{"compound": "monoclinic DyMoO4Cl", "space_group": "C2/m", "system": "Mo-on-Dy antisite", "method": "r2SCAN with HSE06 band edges", "unpaired electron count excluding 4f shells at charge +3": 0.00, "unpaired electron count excluding 4f shells at charge +2": 1, "unpaired electron count excluding 4f shells at charge +1": 2, "unpaired electron count excluding 4f shells at charge 0": 3}
{"compound": "Zn2Si2AsP3", "space_group": "C2", "system": "Ho on Zn's site", "method": "r2SCAN with HSE06 band edges", "unpaired electron count excluding 4f shells at charge +1": 0.00, "unpaired electron count excluding 4f shells at charge 0": 1}
{"compound": "cubic NaPrTe2", "space_group": "Fd-3m", "system": "Pr-on-Na antisite", "method": "r2SCAN+rVV10 with HSE06 band edges", "remark": "further charges may be stable", "unpaired electron count excluding 4f shells at charge +2": 0.00, "unpaired electron count excluding 4f shells at charge +1": 1}